formula  symmetry  case  method  remark  result
hafnium orthosilicate  I4_1/amd  N-P pair (N_O–P_Si)  r2SCAN meta-GGA  N_O–P_Si(-4) has rearranged away from the named sites; some electrons of N_O–P_Si(-4) may be the host's own  metastable (3-/4-) defect level above the top of the valence band 5.26 eV
bixbyite indium sesquioxide  Ia-3  Zn-Zn pair (Zn_In–Zn_In)  HSE06 hybrid DFT  -  metastable acceptor ionization energy (0/-) 2.01 eV; metastable (0/-) defect level below the bottom of the conduction band 0.59 eV; metastable (-/2-) defect level above the top of the valence band 1.40 eV; metastable (-/2-) defect level below the bottom of the conduction band 1.20 eV
m-zirconium oxide  -  Ca-Mg pair (Ca_Zr–Mg_Zr)  HSE06 hybrid DFT  the host may rearrange around Ca_Zr–Mg_Zr(-2)  metastable (2-/3-) defect level above the top of the valence band 2.27 eV; metastable (2-/3-) defect level below the bottom of the conduction band 2.94 eV
gallium(III) antimonide  -  Zn-vacancy pair (Zn_Ga–V_Sb)  HSE06 hybrid DFT  the host may rearrange around Zn_Ga–v_Sb(-2)  metastable (-/2-) defect level above the top of the valence band 0.45 eV; metastable (-/2-) defect level below the bottom of the conduction band 0.31 eV
wurtzite GaN  P63mc  C on N's site next to Li on Ga's site  HSE06 hybrid DFT  C_N–Li_Ga can rearrange into a lower defect  metastable (-/2-) defect level above the top of the valence band 1.34 eV; metastable (-/2-) defect level below the bottom of the conduction band 1.86 eV
sapphire (aluminium oxide)  -  N-H pair (N_O–H_i)  PBE0  N_O–H_i(+4) may not be converged; the host may rearrange around N_O–H_i(+4)  metastable (4+/3+) defect level above the top of the valence band 1.01 eV
4H-carborundum  -  Si-C pair (Si_C–C_i)  r2SCAN meta-GGA  Si_C–C_i(+4) has rearranged away from the named sites; Si_C–C_i(+4) may not be converged  metastable (4+/3+) defect level above the top of the valence band 1.00 eV
aluminium nitride  -  C-H pair (C_N–H_i)  HSE06 hybrid DFT  -  metastable (3+/2+) defect level above the top of the valence band 0.21 eV; metastable (3+/2+) defect level below the bottom of the conduction band 5.39 eV; metastable (-/2-) defect level above the top of the valence band 3.27 eV; metastable (-/2-) defect level below the bottom of the conduction band 2.33 eV
monoclinic HfO2  P21/c  C on O's site next to interstitial F  r2SCAN meta-GGA  C_O–F_i can rearrange into a lower defect  metastable (2-/3-) defect level above the top of the valence band 2.42 eV
h-BN  P63/mmc  C on B's site next to Mg on B's site  HSE06 hybrid DFT  C_B–Mg_B(-2) has rearranged away from the named sites  metastable (-/2-) defect level above the top of the valence band 4.80 eV; metastable (-/2-) defect level below the bottom of the conduction band 0.75 eV
wurtzite ZnO  P63mc  Sn on Zn's site next to interstitial H  r2SCAN meta-GGA  Sn_Zn–H_i(+3) is lower with its parts further apart  metastable (3+/2+) defect level above the top of the valence band 1.03 eV
rutile germanium oxide  P4_2/mnm  As-Si pair (As_Ge–Si_Ge)  HSE06 hybrid DFT  -  metastable (+/0) defect level above the top of the valence band 3.73 eV; metastable donor ionization energy (+/0) 0.01 eV; metastable acceptor ionization energy (0/-) 3.28 eV; metastable (0/-) defect level below the bottom of the conduction band 0.45 eV
hexagonal La2O3  P-3m1  interstitial O  HSE06 hybrid DFT  the host may rearrange around O_i(+2)  metastable (2+/+) defect level above the top of the valence band 1.11 eV; metastable (2+/+) defect level below the bottom of the conduction band 4.19 eV
indium gallium zinc oxide  P2/m  Si-vacancy pair (Si_Ga–V_Zn), long-range-ordered alloy  r2SCAN meta-GGA  -  metastable (+/0) defect level above the top of the valence band -0.20 eV; metastable acceptor ionization energy (0/-) 0.16 eV
C  Fd-3m  Mg on C's site next to Mg on C's site  HSE06 hybrid DFT  -  metastable (+/0) defect level above the top of the valence band 1.25 eV; metastable donor ionization energy (+/0) 4.05 eV; metastable acceptor ionization energy (0/-) 2.17 eV; metastable (0/-) defect level below the bottom of the conduction band 3.13 eV; metastable (-/2-) defect level above the top of the valence band 0.06 eV; metastable (-/2-) defect level below the bottom of the conduction band 5.25 eV
disilicon dinitride oxide  Cmc2_1  Al-O pair (Al_Si–O_N)  r2SCAN meta-GGA  the host may rearrange around Al_Si–O_N(-2)  metastable (-/2-) defect level above the top of the valence band 4.31 eV
ordered Hf0.5Zr0.5O2  Pc  Al-Ga pair (Al_Zr–Ga_Hf), long-range-ordered alloy  HSE06 hybrid DFT  -  metastable (-/2-) defect level above the top of the valence band 1.10 eV; metastable (-/2-) defect level below the bottom of the conduction band 4.48 eV
quartz (silicon dioxide)  P3_221  C-vacancy pair (C_O–V_O)  r2SCAN meta-GGA  the host may rearrange around C_O–v_O(+4); C_O–v_O(+4) may not be converged  metastable (4+/3+) defect level above the top of the valence band -0.33 eV
bromellite (beryllia)  -  F substitutional on O  PBE0  some electrons of F_O(-3) may be the host's own  metastable (2-/3-) defect level above the top of the valence band 8.79 eV
indium(III) phosphide  -  Be-Cd pair (Be_In–Cd_In)  HSE06 hybrid DFT  -  metastable (-/2-) defect level above the top of the valence band 0.29 eV; metastable (-/2-) defect level below the bottom of the conduction band 1.06 eV
zircon (ZrSiO4)  -  vacancy-vacancy pair (V_O–V_Si)  HSE06 hybrid DFT  v_O–v_Si can rearrange into a lower defect  metastable acceptor ionization energy (0/-) 2.48 eV; metastable (0/-) defect level below the bottom of the conduction band 3.97 eV; metastable (-/2-) defect level above the top of the valence band 2.26 eV; metastable (-/2-) defect level below the bottom of the conduction band 4.19 eV